DFT results

Calculations on a defect pair of the nitrogen interstitial and a sulfur-for-oxygen substitution (N_{i}–S_{O}) in baddeleyite-type HfO2 with HSE06 hybrid DFT (remark: S_O–N_i(+1) can rearrange into a lower defect; S_O–N_i can rearrange into a lower defect; a level of S_O–N_i may be missing) yield a net magnetic moment of the defect with charge +1 of 0 μB.
Calculations on a zinc-for-tin substitution (Zn_{Sn}) in rutile SnO2 (P42/mnm) with HSE06 hybrid DFT yield a net magnetic moment of the defect with charge +1 of 3 μB, a net magnetic moment of the defect with charge 0 of 2 μB, a net magnetic moment of the defect with charge -1 of 1 μB and a net magnetic moment of the defect with charge -2 of 0 μB.
With HSE06 hybrid DFT, we obtain for a defect pair of an oxygen-for-nitrogen substitution and a carbon-for-nitrogen substitution (O_{N}–C_{N}) in wurtzite AlN (P63mc) a net magnetic moment of the defect with charge +2 of 2 μB, a net magnetic moment of the defect with charge +1 of 1 μB, a net magnetic moment of the defect with charge 0 of 0 μB and a net magnetic moment of the defect with charge -2 of 0 μB.
With HSE06 hybrid DFT, we obtain for a defect pair of a magnesium-for-silicon substitution and a fluorine-for-oxygen substitution (Mg_{Si}–F_{O}) in α-quartz SiO2 a net magnetic moment of the defect with charge 0 of 1 μB and a net magnetic moment of the defect with charge -1 of 0 μB.
With HSE06 hybrid DFT, we obtain for C on Si's site next to interstitial H in zinc-blende SiGe (F-43m) (an ordered alloy) (remark: C_Si–H_i(+1) can rearrange into a lower defect; C_Si–H_i can rearrange into a lower defect) a net magnetic moment of the defect with charge +1 of 0 μB.
With HSE06 hybrid DFT, we obtain for a defect pair of a calcium-for-aluminum substitution and a carbon-for-aluminum substitution (Ca_{Al}–C_{Al}) in alpha-Al2O3 (R-3c) a net magnetic moment of the defect with charge +1 of 1 μB, a net magnetic moment of the defect with charge 0 of 0 μB, a net magnetic moment of the defect with charge -1 of 1 μB, a net magnetic moment of the defect with charge -2 of 0 μB and a net magnetic moment of the defect with charge -3 of 1 μB.
With HSE06 hybrid DFT, we obtain for a defect pair of an yttrium-for-calcium substitution and an oxygen-for-fluorine substitution (Y_{Ca}–O_{F}) in cubic calcium fluoride CaF2 (Fm-3m) a net magnetic moment of the defect with charge +1 of 1 μB and a net magnetic moment of the defect with charge 0 of 0 μB.
Calculations on a defect pair of a lanthanum-for-hafnium substitution and a boron-for-silicon substitution (La_{Hf}–B_{Si}) in zircon-type HfSiO4 with HSE06 hybrid DFT yield a net magnetic moment of the defect with charge 0 of 0 μB, a net magnetic moment of the defect with charge -1 of 1 μB and a net magnetic moment of the defect with charge -2 of 0 μB.
Calculations on a missing titanium atom (v_{Ti}) in tetragonal SrTiO3 with HSE06 hybrid DFT (remark: sensitive to the host's soft mode; the perfect host can distort, which the reference lacks; the host may rearrange around v_Ti(0); v_Ti can rearrange into a lower defect) yield a net magnetic moment of the defect with charge 0 of 0 μB.
Calculations on a defect pair of a strontium-for-zirconium substitution and a carbon-for-oxygen substitution (Sr_{Zr}–C_{O}) in monoclinic ZrO2 (P21/c) with HSE06 hybrid DFT (remark: C_O–Sr_Zr(+4) is lower with its parts further apart; the host may rearrange around C_O–Sr_Zr(+4); C_O–Sr_Zr(+4) may not be converged) yield a net magnetic moment of the defect with charge +4 of 0 μB.
Calculations on Sc on Ce's site next to a vacancy of O in ceria (CeO2) (Fm-3m) with HSE06 hybrid DFT yield a net magnetic moment of the defect with charge +2 of 1 μB and a net magnetic moment of the defect with charge +1 of 0 μB.
Calculations on a defect pair of a substitutional phosphorus dopant and a substitutional boron dopant (P_{C}–B_{C}) in cubic C (Fd-3m) with HSE06 hybrid DFT yield a net magnetic moment of the defect with charge 0 of 0 μB.